{"compound": "hexagonal pentatitanium trisilicide", "system": "isolated Sr solute atom", "method": "r2SCAN", "remark": "it replaces Ti", "enthalpy of dissolution per solute atom at saturation [eV]": 3.05, "ΔV [Å³ per solute atom]": 16.3}
{"compound": "Cu3Au-type Ni3Mn", "system": "isolated Ir solute atom", "method": "r2SCAN", "remark": "it replaces Mn", "enthalpy of dissolution per solute atom at saturation [eV]": -0.19, "ΔV [Å³ per solute atom]": 3.0, "magnetic moment m of the solute [μB]": 1.0}
{"compound": "C40 tantalum disilicide", "space_group": "P6222, no. 180", "system": "isolated Sb solute atom", "method": "r2SCAN", "remark": "it replaces Si", "enthalpy of dissolution per solute atom at saturation [eV]": 1.71, "ΔV [Å³ per solute atom]": 9.2}
{"compound": "L12 ScAl3", "space_group": "Pm-3m", "system": "dilute Ca solute", "method": "r2SCAN", "remark": "it replaces Sc", "enthalpy of dissolution per solute atom at saturation [eV]": 0.59, "ΔV [Å³ per solute atom]": 8.4}